Calculated properties

[r²SCAN] Sr3Co(CN)3 (space group P63/m): volume of the unit cell = 351.6 Å³, number of atoms in the cell = 20
[GGA-PBE] TaNb2Ni9 (space group P63mc): volume of the unit cell = 298.8 Å³, number of atoms in the cell = 24, volume per atom = 12.45 Å³
[r²SCAN+rVV10] NdSb2Th (space group No. 141): volume of the unit cell = 515.5 Å³, number of atoms in the cell = 16
[r²SCAN] CGe7 (space group No. 156): volume of the unit cell (8 atoms) = 161.0 Å³
[GGA-PBE] CdFeO2 (space group No. 47): volume of the unit cell (Z = 1) = 48.32 Å³
[GGA-PBEsol] GaB2N2P (space group I-4m2): volume of the unit cell = 114.5 Å³, number of atoms in the cell = 12
[r²SCAN] YMnGa (space group P63/mmc): volume of the unit cell (6 atoms) = 125.5 Å³
[MACE-MPA-0 (machine-learned potential)] LaRu2AsSi (space group I4mm): volume of the unit cell = 182.8 Å³, number of formula units Z = 2, volume per atom = 18.28 Å³
[r²SCAN] lithium pertechnetate (LiTcO4) (space group No. 63): volume of the unit cell = 307.8 Å³, number of atoms in the cell = 24, volume per atom = 12.83 Å³
[r²SCAN] Al2Tc3 (space group No. 129): volume of the unit cell (Z = 2) = 139.2 Å³
[PBE+D4] AlGa2PSb2 (space group No. 119): volume of the unit cell (12 atoms) = 310.6 Å³, volume per atom = 25.88 Å³
[r²SCAN+rVV10] Cs8FN9O5Se (space group No. 1): volume of the unit cell = 562.6 Å³, number of formula units Z = 1, volume per atom = 23.44 Å³